Computed values

| Crystal | Space group | Method | Ratio of largest to smallest principal lattice thermal conductivity at 300 K from the phonon Boltzmann equation at the r²SCAN level | Smallest eigenvalue of the κ<sub>L</sub> tensor at 300 K (r2SCAN-BTE) [W/m·K] | Mean phonon Γ/ω at 300 K (r2SCAN BTE) [%] | Mean phonon thermal conductivity at 300 K calculated with the r2SCAN functional [W/m·K] |
|---|---|---|---|---|---|---|
| CuBe18BSe20 | P2 | Boltzmann equation in r²SCAN | 2.07 | 16.14 | 0.36 | 26.8 |